Simulation summary

BaNdCuO2(BO3) (space group P4bm) by r²SCAN → barium phonon band centre 102 cm^-1, neodymium phonon band centre 142 cm^-1, copper phonon band centre 216 cm^-1, boron phonon band centre 881 cm^-1, oxygen phonon band centre 419 cm^-1
BiSb3Te6 (space group R-3m) by r2SCAN+rVV10 → bismuth phonon band centre 69 cm^-1, antimony phonon band centre 87 cm^-1, tellurium phonon band centre 88 cm^-1
Fe2Ba3TeO9 (space group P63mc) by r2SCAN+U → barium phonon band centre 104 cm^-1, iron phonon band centre 250 cm^-1, tellurium phonon band centre 258 cm^-1, oxygen phonon band centre 391 cm^-1
PtLa3O7 (space group Cmcm) by r²SCAN → lanthanum phonon band centre 127 cm^-1, platinum phonon band centre 188 cm^-1, oxygen phonon band centre 371 cm^-1
CsNiC2N2Cl (space group I4/mmm) by r²SCAN → cesium phonon band centre 46 cm^-1, nickel phonon band centre 229 cm^-1, carbon phonon band centre 717 cm^-1, nitrogen phonon band centre 576 cm^-1, chlorine phonon band centre 135 cm^-1